Within MS2, TlAlSc2 (Fm-3m) is found to have a volume of the unit cell (Z = 4) of 338.6 Å³.

Within PBEsol, Mg4SnSiGe2O12 (P1) is found to have a unit cell volume of 220.7 Å³, a number of formula units Z of 1 and a volume per atom of 11.03 Å³.